First-principles data

formula	space group	method	spectral width of the transparent region above the lowest plasmon frequency [eV]	hyperbolic bandwidth [eV]	chroma C*	L* colour parameter	redness (a*)	b* value
Ho3TlN	Pm-3m	r2SCAN	0.25	0.00	7	79	2	7
Li5Ti8O16	R-3m	r2SCAN	2.62	0.00	23	24	-5	-22
rutile-type ReO2	-	r2SCAN	0.43	0.03	11	82	-3	10